Computed values

HSE06 run on a-TiO (atomic ratio Ti:O = 33.3:66.7), Cl on the O site (Cl_{O}), mean over sites (remark: this method missed its lab check; a learned potential made the glass; only 3 of 6 sites gave a value) finished: vertical level above valence band (charge -1 to 0) = 2.67 eV, vertical level below conduction band (charge -1 to 0) = 1.57 eV